With NEVPT2, we obtain for Mg₄Te₃S (Pmm2) an energy of Co²⁺'s ⁴T1(F) band of 0.681 eV and an energy of Co²⁺'s ⁴T1(P) band of 2.26 eV.

With r²SCAN+U+rVV10, we obtain for TiOBr (Pmmn) a quadrupole coupling size (O) of 1.18 MHz, a highest NQR line (O) of 0.342 MHz, a field gradient Vzz (Br) of -9.69 ×10²¹ V/m², a field gradient's asymmetry (Br) of 0.20, a quadrupole coupling size (Br) of 72.3 MHz and a highest NQR line (Br) of 36.4 MHz.

With r²SCAN, we obtain for La2Mg3Cu2Al (Cm) a plasma frequency of 3.06 eV, a rms Fermi velocity of 3.49 ×10⁵ m/s, a resistivity times mean free path of 19.8 ×10⁻¹⁶ Ω m², a lowest plasma frequency of 2.70 eV, a highest plasma frequency of 3.53 eV and a resistivity times mean free path along best axis of 15.4 ×10⁻¹⁶ Ω m².

Calculations on holes in Bi₂SnSe₄ (bismuth tin selenide) (R3̄m) with HSE06 + SOC yield a Seebeck coefficient at 600 K (doping 1e+18 per cm³) of 57 μV/K, a Seebeck coefficient at 600 K (doping 1e+19 per cm³) of 341 μV/K, a Seebeck coefficient at 600 K (doping 1e+20 per cm³) of 290 μV/K and a Seebeck coefficient at 600 K (doping 1e+21 per cm³) of 124 μV/K.

Calculations on BiSbClF₇ (P1̄) with HSEsol yield a calculated band gap of 5.32 eV.

With r²SCAN-L, we obtain for the (112̄0) surface plane of KIrS₂ (potassium iridium sulfide) (R3m) (9.2 Å thick) a surface ionization energy of 3.36 eV.

Calculations on NaZr₂SbTe₂ (R3̄m) with r²SCAN yield a volume of 27.4 Å³/atom.

Calculations on AsTe (P-1) with r²SCAN+rVV10 yield a formation energy of 0.08 eV/atom.

With r²SCAN + SOC, we obtain for Ba₂MgP₂ (barium magnesium phosphide) (Ibam) (remark: The undoped crystal's own electrons and holes change the coefficient by 10 μV/K or more up to 10¹⁸ per cm³ at 900 K, and the second set's often at heavier doping and lower temperature too. Those values hang on the gap, and on giving electrons and holes the same relaxation time. r2SCAN usually makes a gap too narrow. HSE06 gives these bands a gap of 1.27 eV) a undoped conductivity over relaxation time (a, 600 K) of 0.00024 ×10¹⁸ per Ω m s, a undoped conductivity over relaxation time (a, 900 K) of 0.010 ×10¹⁸ per Ω m s, a undoped conductivity over relaxation time (b, 600 K) of 0.00041 ×10¹⁸ per Ω m s, a undoped conductivity over relaxation time (b, 900 K) of 0.016 ×10¹⁸ per Ω m s, a undoped conductivity over relaxation time (c, 600 K) of 0.00082 ×10¹⁸ per Ω m s and a undoped conductivity over relaxation time (c, 900 K) of 0.032 ×10¹⁸ per Ω m s.

With r²SCAN, we obtain for intermetallic Ba₄Bi₃ (I4̄3d) a root mean square Fermi speed of 0.19 ×10⁶ m/s, a coupling weighted logarithmic mean phonon energy of 6.2 meV, a coupling weighted root mean square phonon energy of 7.2 meV, a lambda times mean square phonon energy of 22 meV², a phonon energy below which half of lambda lies of 6.4 meV and a highest phonon energy of 12 meV.

Calculations on MgGa₂GeN₄ (I4̄2m) with DD-RSH-CAM with spin-orbit coupling yield a calculated band gap of 3.94 eV.

Calculations on BaCaPd₄Si₄ (barium calcium palladium silicide) (C2) with r²SCAN yield a formation energy of -0.71 eV/atom.

Calculations on Hf3Mn2Ga (P4/mmm) with r²SCAN yield a plasma frequency of 3.40 eV, a rms Fermi velocity of 3.89 ×10⁵ m/s, a resistivity times mean free path of 19.2 ×10⁻¹⁶ Ω m², a lowest plasma frequency of 2.18 eV, a highest plasma frequency of 3.87 eV and a resistivity times mean free path along best axis of 14.9 ×10⁻¹⁶ Ω m².

With r²SCAN, we obtain for intermetallic TiCo₂Al₃ (P4/mmm) an interband ε2 (0.5 eV) of 62, an interband ε2 (0.75 eV) of 41, an interband ε2 (1 eV) of 31, an interband ε2 (1.25 eV) of 23, an interband ε2 (1.5 eV) of 21 and an interband ε2 (2 eV) of 16.

Calculations on holes in BaGa₂(P₂O₇)₂ (P1̄) with r²SCAN + SOC (remark: The holes are so heavy that they may hop rather than move in bands, which the calculation assumes) yield a Seebeck coefficient at 600 K (doping 1e+18 per cm³) of 773 μV/K, a Seebeck coefficient at 600 K (doping 1e+19 per cm³) of 574 μV/K, a Seebeck coefficient at 600 K (doping 1e+20 per cm³) of 376 μV/K and a Seebeck coefficient at 600 K (doping 1e+21 per cm³) of 179 μV/K.

Calculations on a V(Hf) center in melt-quenched amorphous Hf–O (33.3 at.% Hf and 66.7 at.% O) with HSE (remark: this method failed its lab check; a learned potential made the glass) yield a standard deviation over sites of the transition level above valence band (-2/-3) of 0.24 eV, a standard deviation over sites of the transition level above valence band (-3/-4) of 0.11 eV and a standard deviation over sites of the transition level above valence band (-2/-4) of 0.16 eV.